[r2SCAN] tetragonal CaHf₂Pt₂ (I4/mmm): electric field gradient V_zz at Ca = 1.44 ×10²¹ V/m², Ca quadrupolar asymmetry parameter η_Q = 0.00, magnitude of the Ca quadrupole coupling constant = 1.42 MHz, highest Ca NQR frequency = 0.304 MHz, Hf quadrupolar asymmetry parameter η_Q = 0.00
[r2SCAN] LaMgGaGe2 (P3m1): electric field gradient V_zz at La = 1.48 ×10²¹ V/m², La quadrupolar asymmetry parameter η_Q = 0.00, magnitude of the La quadrupole coupling constant = 7.39 MHz, highest La NQR frequency = 1.58 MHz, electric field gradient V_zz at Mg = 0.33 ×10²¹ V/m², Mg quadrupolar asymmetry parameter η_Q = 0.00
[r2SCAN+rVV10] NaBa2AcTe4 (P2/m): electric field gradient V_zz at Na = 0.096 ×10²¹ V/m², Na quadrupolar asymmetry parameter η_Q = 0.30, magnitude of the Na quadrupole coupling constant = 0.242 MHz, highest Na NQR frequency = 0.123 MHz, electric field gradient V_zz at Ac = -10.0 ×10²¹ V/m², Ac quadrupolar asymmetry parameter η_Q = 0.42
[r2SCAN] tetragonal Y₂FeRu₅B₂ (P4/mbm): electric field gradient V_zz at Y = 11.4 ×10²¹ V/m², Y quadrupolar asymmetry parameter η_Q = 0.46, electric field gradient V_zz at Fe = -1.48 ×10²¹ V/m², Fe quadrupolar asymmetry parameter η_Q = 0.00, electric field gradient V_zz at B = 0.11 ×10²¹ V/m², B quadrupolar asymmetry parameter η_Q = 0.32
[r2SCAN+U] Mn-cordierite (Mn₂Al₄Si₅O₁₈): electric field gradient V_zz at Mn = 4.27 ×10²¹ V/m², Mn quadrupolar asymmetry parameter η_Q = 0.28, magnitude of the Mn quadrupole coupling constant = 34.1 MHz, highest Mn NQR frequency = 10.1 MHz
[r2SCAN] cubic Rb₄LiCd₃F₁₂ (Im-3m): electric field gradient V_zz at Rb = -2.67 ×10²¹ V/m², Rb quadrupolar asymmetry parameter η_Q = 0.00, magnitude of the Rb quadrupole coupling constant = 8.62 MHz, highest Rb NQR frequency = 4.31 MHz, electric field gradient V_zz at Li = 0.00 ×10²¹ V/m², electric field gradient V_zz at Cd = -1.37 ×10²¹ V/m²
[r2SCAN] tetragonal Y₂ScPt₄Ga₃ (P-4m2): electric field gradient V_zz at Y = 3.73 ×10²¹ V/m², Y quadrupolar asymmetry parameter η_Q = 0.07, electric field gradient V_zz at Sc = 0.73 ×10²¹ V/m², Sc quadrupolar asymmetry parameter η_Q = 0.00, magnitude of the Sc quadrupole coupling constant = 3.89 MHz, highest Sc NQR frequency = 0.833 MHz
[r2SCAN] orthorhombic Mg₂ZnO₃ (Cmc2₁): electric field gradient V_zz at Mg = 0.41 ×10²¹ V/m², Mg quadrupolar asymmetry parameter η_Q = 0.15, magnitude of the Mg quadrupole coupling constant = 1.98 MHz, highest Mg NQR frequency = 0.592 MHz, electric field gradient V_zz at Zn = 1.19 ×10²¹ V/m², Zn quadrupolar asymmetry parameter η_Q = 0.05
[r2SCAN+rVV10] tetragonal ThGeTe (I4/mmm): electric field gradient V_zz at Th = 5.93 ×10²¹ V/m², Th quadrupolar asymmetry parameter η_Q = 0.00, magnitude of the Th quadrupole coupling constant = 446 MHz, highest Th NQR frequency = 134 MHz, electric field gradient V_zz at Ge = -21.8 ×10²¹ V/m², Ge quadrupolar asymmetry parameter η_Q = 0.74
[r2SCAN+rVV10] tetragonal Sr₅Sb₃F (I4/mcm): electric field gradient V_zz at F = 0.156 ×10²¹ V/m², F quadrupolar asymmetry parameter η_Q = 0.00
[r2SCAN+U+rVV10] KNiIrBr6 (P312): electric field gradient V_zz at K = -1.47 ×10²¹ V/m², K quadrupolar asymmetry parameter η_Q = 0.00, magnitude of the K quadrupole coupling constant = 2.14 MHz, highest K NQR frequency = 1.07 MHz, electric field gradient V_zz at Ni = 0.60 ×10²¹ V/m², Ni quadrupolar asymmetry parameter η_Q = 0.00
[r2SCAN] Sr2Pt4P3 (I-4m2): electric field gradient V_zz at Sr = 2.09 ×10²¹ V/m², Sr quadrupolar asymmetry parameter η_Q = 0.63, magnitude of the Sr quadrupole coupling constant = 15.4 MHz, highest Sr NQR frequency = 2.48 MHz